First-principles data

## ordered HgS₀.₂Te₀.₈ [I4/mmm]
PBE results
volume of the unit cell: 558.0 Å³
number of atoms in the cell: 20

## TlSc₂AsS₂ [P3̄m1]
rev-vdW-DF2 results
volume of the unit cell (Z = 1): 132.9 Å³

## LiZnCl₃ [C2/m]
r2SCAN+D4 results
volume of the unit cell (20 atoms): 450.5 Å³

## La₄Pb₂O [I4/mmm]
r²SCAN results
volume of the unit cell: 427.1 Å³
number of formula units Z: 2
volume per atom: 30.51 Å³

## InI [Cmcm]
r²SCAN results
volume of the unit cell (Z = 4): 302.6 Å³

## CoTeO3 [Pnma]
PBE+U results
volume of the unit cell: 247.0 Å³
number of formula units Z: 4

## cubic TlMnCl₃
HSE06 results
volume of the unit cell: 128.9 Å³
number of atoms in the cell: 5

## Zr3TaNb8 [R3m]
SevenNet-0 (machine-learned potential) results
volume of the unit cell (hexagonal axes, 36 atoms): 719.8 Å³
volume per atom: 20.00 Å³